Simulation summary

With HSE06, we obtain for Li2CaTiO4 (I-42m) a conventional cell volume of 179.2 Å³ and a number of atoms in the cell of 16.
With PBEsol, we obtain for MnBi (Cmcm) a cell volume of 173.9 Å³ and a number of formula units Z of 4.
Calculations on AgCu2Se2 (P-3m1) with r2SCAN+rVV10 yield a unit cell volume (5 atoms) of 97.65 Å³.
With MACE-MPA-0 (machine-learned potential), we obtain for CaRuNiO6 (P312) a volume of the unit cell (Z = 1) of 112.2 Å³.
With rVV10, we obtain for C18H15NO2 (P2_1) (remark: doubtful: the cell isn't fully relaxed) a unit cell volume of 662.3 Å³ and a number of formula units Z of 2.
With HSE06, we obtain for Cd2HgZnS4 (Cm) a unit cell volume of 385.8 Å³ and a number of atoms in the cell of 16.
With r2SCAN, we obtain for Zr4Ru2NiGa (R-3m) a volume of the unit cell (hexagonal axes) of 421.0 Å³ and a number of formula units Z of 3.
With MACE-MPA-0 (machine-learned potential), we obtain for Pb2Si (Imma) a unit cell volume (Z = 4) of 394.0 Å³ and a volume per atom of 32.83 Å³.